DFT results

Formula & Symmetry & System & Method & Remark & Result \\
\hline
TiNbRh₂ & P4/mmm, no. 123 & - & DFT-r2SCAN & - & interband contribution to ε2 at 0.5 eV 43; interband contribution to ε2 at 0.75 eV 43; interband contribution to ε2 at 1 eV 48; interband contribution to ε2 at 1.25 eV 52; interband contribution to ε2 at 1.5 eV 39; interband contribution to ε2 at 2 eV 28 \\
MgSiAsP & Cc & (010) surface, ending in As over Mg, from the bulk band edges & DFT-r2SCAN & - & surface ionization energy 5.4 eV \\
Bi₂ZnCrO₆ & Cm, no. 8 & - & r2SCAN+U & - & AFM–PM transition temperature TN 17 K; magnetic transition temperature (MFA) 22 K; ΘCW 5.7 K; width of the magnon spectrum 9.4 meV; maximum magnon propagation speed 2.3 km/s; minimum spin-wave velocity 1.2 km/s \\
rubidium cadmium trichloride & Pnma, no. 62 & - & r2SCAN+rVV10 with HSE06 band edges & only lower bounds & p-type pinning level above the valence band edge 0.28 eV; n-type doping limit below the CBM 0.67 eV \\
Sc₂HfRu₃ & P3̄m1, no. 164 & Pd_Ru defect (next to 1 Hf and 7 Sc), 1 in 18 & r2SCAN+rVV10 & - & substitutional energy -1.1 eV \\
CaZrNi₁₀ & Pmmm, no. 47 & - & DFT-r2SCAN & - & PDOS(EF) of calcium 3d orbitals per eV per atom of Ca 0.16; PDOS(EF) of zirconium 4d orbitals per eV per atom of Zr 0.47; PDOS(EF) of nickel 3d orbitals per eV per atom of Ni 0.72 \\
barium aluminum sulfide & I422, no. 97 & - & r2SCAN+rVV10 & without LO-TO splitting & ω_max(Γ) 518 cm⁻¹ \\
TaNb₂Ge₂ & P4/mbm, no. 127 & - & DFT-r2SCAN & - & B0 193 GPa \\
CaY₅Ag₄ & P4/mmm, no. 123 & - & DFT-r2SCAN & metallic, and in good metals electrons carry most of the heat & ratio of bulk to shear moduli (K/G) 2.09; compressional wave velocity 3.93 km/s; transverse sound velocity 2.12 km/s; Debye velocity 2.37 km/s; Debye temperature 236 K; theoretical minimum κL 0.51 W/(m·K) \\
beta-trisilicon tetranitride & P6₃/m, no. 176 & (Hf_Si–Si_N) defect complex & DFT-r2SCAN & - & E_bind for Hf_Si⁰ + Si_N⁺ ⇌ (Hf_Si–Si_N)⁺ (energy released on pairing) -0.03 eV; E_bind for Hf_Si⁰ + Si_N⁰ ⇌ (Hf_Si–Si_N)⁰ (energy released on pairing) 0.50 eV; E_bind for Hf_Si⁰ + Si_N⁻ ⇌ (Hf_Si–Si_N)⁻ (energy released on pairing) -0.13 eV; E_bind for Hf_Si⁻ + Si_N⁻ ⇌ (Hf_Si–Si_N)²⁻ (energy released on pairing) -0.02 eV \\
BaSrO₂ & R3̄m, no. 166 & V_Ba defect, in the growth that favours it most & r2SCAN with HSE06 band edges & - & formation energy with the Fermi level at midgap 0.19 eV \\
Sr5CaAs4 & Immm & - & r2SCAN+rVV10 & - & elastic shear modulus 16.6 GPa; Young modulus 43.2 GPa; lateral contraction ratio ν 0.30; density ρ 3.70 g/cm3; B 36.0 GPa; universal anisotropy factor AU 0.89 \\
zircon (ZrSiO₄) & - & (Al_Si–Y_Zr) defect complex & DFT-HSE06 & - & E_bind for EF at midgap (energy released on pairing) -0.43 eV; E_bind for Fermi level at the host's own trapped electron's level (energy released on pairing) -0.43 eV; E_bind for neutral pair from neutral constituents (energy released on pairing) 0.24 eV \\
CaRhSn₂ & Cmcm, no. 63 & - & DFT-r2SCAN & - & highest phonon energy ħω_max 26 meV \\
VWCrRh₉ & R3m, no. 160 & - & DFT-r2SCAN & - & PDOS(EF) of vanadium 3d orbitals per eV per atom of V 0.48; PDOS(EF) of tungsten 5d orbitals per eV per atom of W 0.38; PDOS(EF) of chromium 3d orbitals per eV per atom of Cr 1.23; PDOS(EF) of rhodium 4d orbitals per eV per atom of Rh 0.64 \\
Dion–Jacobson rubidium calcium niobate & - & hole carriers & HSE06 + spin-orbit coupling & - & max. power factor/τ (T = 300 K) 19 ×10¹⁰ W/(m K² s); max. power factor/τ (T = 600 K) 31 ×10¹⁰ W/(m K² s); max. power factor/τ (T = 900 K) 37 ×10¹⁰ W/(m K² s) \\